Simulation summary

We ran DFT-PBE on Sc₃Co₂Ge₃ in #63 and found that its total magnetic moment is 0.00 μB per formula unit.
When Cs₄NaBr₃ in #229 is calculated with r2SCAN+rVV10, the total magnetic moment is 0.00 μB per formula unit.
When Ca₄RhSn in #15 is calculated with r2SCAN+rVV10 (remark: the magnetic order is undecided), the total magnetic moment is 0.32 μB per formula unit.
When BaNdRu₂O₆ in #123 is calculated with DFT-PBE (remark: 4f moments left out), the total magnetic moment is 0.00 μB per formula unit.
We ran PBE+D3 on S₂O₇I₃Cl₃ in #1 and found that its total magnetic moment is 0.00 μB per formula unit.
When Sb₄As₃ in #166 is calculated with r2SCAN+rVV10, the total magnetic moment is 0.00 μB per formula unit.
When U(PO4)F in Pnma is calculated with r2SCAN+U, the total magnetic moment is 0.00 μB per formula unit.
When mercurous nitrate (HgNO₃) in #4 is calculated with r2SCAN+rVV10, the total magnetic moment is 0.00 μB per formula unit.
We ran rVV10 on Ti₂VSe₆ in #12 (remark: other calculations of this phase find no net moment) and found that its total magnetic moment is 1.19 μB per formula unit.
When MgZn₅O₆ in #157 is calculated with DFT-r2SCAN, the total magnetic moment is 0.00 μB per formula unit.
When cerium tetraboride (CeB₄) in #127 is calculated with optB88-vdW, the total magnetic moment is 0.00 μB per formula unit.
When ZnAl2SiAs4 in I-42m is calculated with DFT-HSE06, the total magnetic moment is 0.00 μB per formula unit.
We ran HSE06+D3 on PtSeBr in #12 and found that its total magnetic moment is 0.00 μB per formula unit.
When ZnAl₂GeN₄ in #121 is calculated with r2SCAN+rVV10, the total magnetic moment is 0.00 μB per formula unit.
When Mn₃Ni₇ in #12 is calculated with DFT-HSE06 (remark: not the ground state), the total magnetic moment is 16.58 μB per formula unit.
We ran DFT-r2SCAN on V₄Si₂N in #55 and found that its total magnetic moment is 0.25 μB per formula unit.